bismuth germanate (110)/zinc metatitanate (10-14) junction by r²SCAN+rVV10 => shortest nearest-neighbour distance across the interface 1.77 Å
Pt3Te4(0001)/potassium hydride (100) junction by r²SCAN+rVV10 => shortest nearest-neighbour distance across the interface 3.49 Å, dipole-induced potential shift at the interface 1.05 eV
aluminum(111)/bismuth telluride (0001) junction by r²SCAN+rVV10 => shortest nearest-neighbour distance across the interface 2.86 Å
P3221 SiO2(01-11) on I4/mmm Ca4P2O(001) by r²SCAN+rVV10 => shortest nearest-neighbour distance across the interface 2.09 Å
titanium diantimonide (110)/lithium tantalate (11-20) junction by r²SCAN+rVV10 => shortest nearest-neighbour distance across the interface 1.96 Å, dipole-induced potential shift at the interface 1.06 eV
niobium disilicide (10-10)/potassium tetrachloroplatinate (111) junction by r²SCAN+rVV10 => shortest nearest-neighbour distance across the interface 2.28 Å, dipole-induced potential shift at the interface -0.606 eV
P6/mmm VB2(10-11) on P-3m1 CaMg2Sb2(0001) by r²SCAN+rVV10 => shortest nearest-neighbour distance across the interface 2.36 Å, dipole-induced potential shift at the interface 1.33 eV
R-3 Pd20Te7(01-12) on P4mm BaTiO3(100) by r²SCAN+rVV10 => shortest nearest-neighbour distance across the interface 2.14 Å, dipole-induced potential shift at the interface 0.20 eV
titanium carbide (100)/calcium titanate (001) junction by r²SCAN+rVV10 => shortest nearest-neighbour distance across the interface 1.42 Å, dipole-induced potential shift at the interface 0.75 eV
F-43m GaAs(100) on P-4m2 InGaP2(001) [zincblende (100)], fit 4 by r²SCAN+rVV10 => smallest atom-to-atom distance between the two slabs 2.38 Å
YPt2(110)/Zn2PN3(100) junction by r²SCAN+rVV10 => shortest nearest-neighbour distance across the interface 2.31 Å, dipole-induced potential shift at the interface -0.922 eV
tin(100)/zinc telluride (110) junction by r²SCAN+rVV10 => shortest nearest-neighbour distance across the interface 2.75 Å, dipole-induced potential shift at the interface -0.475 eV
copper(111)/lanthanum phosphide (100) junction by r²SCAN+rVV10 => shortest nearest-neighbour distance across the interface 2.38 Å, dipole-induced potential shift at the interface 1.50 eV
Pt3Ge2(001)/calcium chromate (100) junction by r²SCAN+rVV10 => shortest nearest-neighbour distance across the interface 1.88 Å, dipole-induced potential shift at the interface -0.445 eV
Ir3Si4(100)/SrMg2Bi2(10-11) junction by r²SCAN+rVV10 => shortest nearest-neighbour distance across the interface 2.72 Å, dipole-induced potential shift at the interface 1.10 eV
Ti2AlC(0001)/copper(I) bromide (110) junction by r²SCAN+rVV10 => shortest nearest-neighbour distance across the interface 2.52 Å, dipole-induced potential shift at the interface 0.53 eV